Simulation summary

DFT-r2SCAN run on orthorhombic Zr6Zn2In [Immm] finished: cell volume per atom = 21.3 Å³/atom
rev-vdW-DF2 run on trigonal ZrTeSe [P-3m1] finished: cell volume per atom = 27.6 Å³/atom
DFT-r2SCAN run on triclinic CsKSb2STe2Se [P1] finished: cell volume per atom = 40.3 Å³/atom
WC run on LaAsO4 [I41/amd] finished: cell volume per atom = 15.1 Å³/atom